Calculated properties

Formula  Space group  Method  Highest LO frequency of the IR-active modes [cm-1]
triclinic Ca₂P₂O₇·2H₂O  -  r2SCAN  3493
RhSbTe  P2₁3, no. 198  r2SCAN  236
PrEr₃S₆  P2₁/m, no. 11  r2SCAN  352
CaCl2·6H2O  P321  r2SCAN and r2SCAN+rVV10  3668
Tl₂HgSnTe₄  I4̄2m, no. 121  r2SCAN and r2SCAN+rVV10  192
VTe  P4/nmm, no. 129  r2SCAN+U+rVV10 and PBEsol+U  260
Ba₃SmInS₆  R3̄c, no. 167  r2SCAN and r2SCAN+rVV10  305
SnNbO4  Cm  r2SCAN  863
AgInSiSe₄  I4̄, no. 82  r2SCAN and r2SCAN+rVV10  433
microcline (KAlSi₃O₈)  -  r2SCAN  1206
ScNbO₄  I4₁/a, no. 88  r2SCAN  831
yellow-phase CsSnI₃  Pnma, no. 62  r2SCAN and r2SCAN+rVV10  143
MoO₂F₂  Cmcm, no. 63  r2SCAN and r2SCAN+rVV10  1018
SrCu₂F₆  C2/m, no. 12  r2SCAN and HSE06  553
Cu₂CdSiSe₃S  Cm, no. 8  r2SCAN  481
IrSbS₄  C2/m, no. 12  r2SCAN and r2SCAN+rVV10  365